Computed values

compound; space group; case; theory; defect formation energy with EF halfway between the VBM and CBM [eV]
LaSiP3; P21/c; Ge on P's site, site 4e at 0.16 0.06 0.46, in the growth that favours it most; r²SCAN with HSE06 band edges; 0.70